Calculated properties

## La2Rh2GeSi [P4mm]
r2SCAN meta-GGA results
La 5d partial density of states at the Fermi level per eV per La atom: 0.52
La 4f partial density of states at the Fermi level per eV per La atom: 0.049
Rh 4d partial density of states at the Fermi level per eV per Rh atom: 0.43
Ge 4s partial density of states at the Fermi level per eV per Ge atom: 0.016
Ge 4p partial density of states at the Fermi level per eV per Ge atom: 0.33
Si 3p partial density of states at the Fermi level per eV per Si atom: 0.16